Simulation summary

formula	symmetry	case	theory	remark	result
cubic Ca3PbSe4 (100) surface	Pm-3m, no. 221	-	r2SCAN+rVV10	-	surface energy 0.51 J/m2
GeSb2Te4 (0001) [R-3m] deposited on NaMgAs (001) [P4/nmm]	-	-	r2SCAN+rVV10 with HSE06 band edges	-	valence offset (film less substrate) -0.162 eV; conduction offset (film less substrate) -1.69 eV
thortveitite-type zinc pyrophosphate	-	mobile holes (h⁺)	HSE06 + SOC	-	Seebeck coefficient at 300 K (doping 1e+18 per cm³) 564 μV/K; Seebeck coefficient at 300 K (doping 1e+19 per cm³) 367 μV/K; Seebeck coefficient at 300 K (doping 1e+20 per cm³) 178 μV/K; Seebeck coefficient at 300 K (doping 1e+21 per cm³) 49 μV/K
MnNiIrGa	I-4m2	-	r2SCAN + SOC	-	orbital moments (spins along c, Mn) 0.047 μB
B1 yttrium nitride	-	interstitial Y (Y_i), in the growth environment that most promotes this defect	r2SCAN with HSE06 band edges	further charges may be stable	formation energy with Fermi level in mid gap 4.89 eV
monoclinic Cs2SiB4S9	C2, no. 5	-	r2SCAN+rVV10	-	electron density of states mass 4.1 m_e; effective density of conduction states at 300 K 2e+20 per cm³; distance to the next conduction band 0.95 eV; hole mass 2.7 m_e; hole density of states mass 2.4 m_e; effective density of valence states at 300 K 9.1e+19 per cm³
tetragonal Ti2Pt2In	P4/mbm, no. 127	-	r²SCAN	-	states at the Fermi level per eV per atom of its element (Ti 3d) 1.04; states at the Fermi level per eV per atom of its element (Pt 5d) 0.25; states at the Fermi level per eV per atom of its element (In 5s) 0.027; states at the Fermi level per eV per atom of its element (In 5p) 0.26
monoclinic Tl3BS3	P21/m, no. 11	interstitial Tl (Tl_i)	r2SCAN with HSE06 band edges	From another starting structure this defect rearranged the whole cell, so a lower form exists, its energies are upper limits, and its levels may be wrong	unpaired electrons (charge +1) 0.00; unpaired electrons (charge 0) 1
tetragonal LaEu2SnN	P4/mmm, no. 123	-	r2SCAN+rVV10	-	wavelength (dip in reflectance) 530 nm; reflectance (dip in reflectance) 38 %
CaCuAu3	I4mm	-	r²SCAN	-	volume 19.9 Å³/atom
tetragonal Ga2TeS2	I41md, no. 109	interstitial S (S_i)	r2SCAN+rVV10 with HSE06 band edges	-	emission width at 300 K (hole capture at charge -2) 0.32 eV
trigonal InAl3B2Sb6	P3m1, no. 156	-	PET-OMat-S (machine-learned potential)	-	lowest optical phonon at the zone centre (negative if imaginary) 26.03 cm⁻¹